Computed values

Sr3GeO (space group Imma) (on the lattice of Ba3GeO) was studied in r2SCAN, where its lowest zone-center optical phonon frequency (negative if imaginary) equals 18.97 cm^-1. TlAlS2 (space group C2/c) was studied in r2SCAN, where its lowest zone-center optical phonon frequency (negative if imaginary) equals 29.75 cm^-1. HfZr3Pd2 (space group P4mm) was studied in HSE06, where its lowest zone-center optical phonon frequency (negative if imaginary) equals 65.39 cm^-1. Pd2InF8 (space group C2/m) (+1% uniaxial strain along [010], other dimensions held) was studied in PBEsol, where its lowest zone-center optical phonon frequency (negative if imaginary) equals 56.85 cm^-1. Within PET-MAD-S 1.6 (machine-learned potential), Ca2AuO2Br (space group R-3m) is found to have a lowest zone-center optical phonon frequency (negative if imaginary) of 73.71 cm^-1, a lattice thermal conductivity at 300 K, averaged over x, y and z of 5.440 W/(m·K), a lattice contribution to the thermal conductivity normal to the c axis at 300 K of 6.124 W/(m·K), a lattice contribution to the c-axis thermal conductivity at 300 K of 4.071 W/(m·K) and an average κL at 300 K (isotopically pure) of 5.500 W/(m·K). Cu2Ga2STe3 (space group C2) (+3.6% shear strain between [100] and [010]) was studied in PET-OMat-S+D3(BJ) (machine-learned potential), where its lowest zone-center optical phonon frequency (negative if imaginary) equals 52.66 cm^-1. CdSbP (space group C2) (+1% uniaxial strain along [100]) was studied in LDA, where its lowest zone-center optical phonon frequency (negative if imaginary) equals 46.55 cm^-1. CaCuTeF (space group P4/nmm) (+1.5% biaxial strain in the (001) plane) was studied in PBEsol, where its lowest zone-center optical phonon frequency (negative if imaginary) equals 31.95 cm^-1. PdAuZn (space group I4mm) (+2.25% biaxial strain in the (001) plane) was studied in PET-OMAD-S (machine-learned potential), where its lowest zone-center optical phonon frequency (negative if imaginary) equals 104.8 cm^-1. Ba2MgCrO6 (space group Fm-3m) was studied in PET-MAD-S 1.6 (machine-learned potential), where its lowest zone-center optical phonon frequency (negative if imaginary) equals 133.8 cm^-1. Within SevenNet-0 (machine-learned potential), Ge3Si3C2 (space group Pmm2) (at 3 GPa) (remark: doubtful: it relaxed to a cell whose proportions differ from the given one's by over 8%) is found to have a lowest zone-center optical phonon frequency (negative if imaginary) of 84.63 cm^-1. InAl5As3Sb3 (space group P3m1) was studied in PET-OMAD-S (machine-learned potential), where its lowest zone-center optical phonon frequency (negative if imaginary) equals 31.49 cm^-1.